Computed values

indium gallium nitride In4GaN5 in I-4 by GFN1-xTB (tight binding) => unit cell volume (20 atoms) 326.3 Å³
indium aluminum nitride In3AlN4 in R-3m by DFT-LDA => unit cell volume (hexagonal axes, 24 atoms) 272.0 Å³, volume per atom 11.33 Å³